Formula & Symmetry & System & Functional & Result \\
\hline
La6N3S2Se & C2/m & - & r²SCAN & elastic constant C44 65.7 GPa; elastic constant C55 45.4 GPa; elastic constant C66 43.5 GPa; elastic constant C15 9.6 GPa; elastic constant C25 -4.3 GPa; elastic constant C35 -10.5 GPa \\
BaCaPd & P21/m & - & r²SCAN & formation enthalpy -0.49 eV/atom \\
CaCl2IRb & P4/mmm & - & r2SCAN+rVV10 & E_hull 61 meV atom⁻¹; cohesive energy of the solid 3.75 eV/atom; ρ 3.06 g/cc; heat of formation with spin-orbit effects included -2.316 eV/atom \\
GaSnGe2 & I-42d & 119Sn Mössbauer spectrum & r²SCAN & δ(Sn) relative to CaSnO3 or SnO2 1.99 mm/s; Sn quadrupole splitting -0.06 mm/s; Vzz at the Sn nucleus 0.76 ×10²¹ V/m²; quadrupole asymmetry parameter for tin 0.00 \\
Ba2SrIn2 & P4/mbm & - & r²SCAN & Vzz at the Ba nucleus 9.61 ×10²¹ V/m²; quadrupole asymmetry parameter for barium 0.12; Ba NQCC (absolute value) 54.9 MHz; highest ν_NQR(Ba) 27.5 MHz; Vzz at the Sr nucleus 4.22 ×10²¹ V/m²; quadrupole asymmetry parameter for strontium 0.18 \\
calcite-type iron borate & R-3c & - & r2SCAN+U & Vzz at the Fe nucleus -2.12 ×10²¹ V/m²; quadrupole asymmetry parameter for iron 0.00; Vzz at the B nucleus 2.79 ×10²¹ V/m²; quadrupole asymmetry parameter for boron 0.00; B NQCC (absolute value) 2.74 MHz; highest ν_NQR(B) 1.37 MHz \\
Al2Au4Y3 & C2/m & - & r²SCAN & N(EF) with SOC 0.48 per eV per atom \\
Cu3O2Rb & P-3m1 & - & r²SCAN & slope of Eg versus pressure 38.3 meV/GPa; theoretical bandgap volume deformation potential αV -0.72 eV; theoretical direct-gap volume deformation potential aV -0.98 eV; bulk modulus of elasticity 18.8 GPa \\
GePt4Sn & C2/c & - & r²SCAN & hyperbolic bandwidth 0.00 eV; ⟨ε2^inter⟩ (800–2500 nm) 36 \\
Ag2Br6Ru & R-3 & - & GGA-PBEsol & magnetic moment 0.22 μB/atom \\
BaIn6Ir & P4/mmm & - & r²SCAN & unscreened Drude ħω_p 4.66 eV; lowest principal unscreened plasma frequency 3.68 eV; lowest plasmon energy 11.22 eV; quasi-static Q_LSPR (−ε1/ε2) at 633 nm 0.03; solar absorptance of an opaque sample 39 %; visible light transmittance of a 10 nm film 23 % \\
Be2Mg2N2O & R-3m & - & r²SCAN & formation enthalpy -1.71 eV/atom \\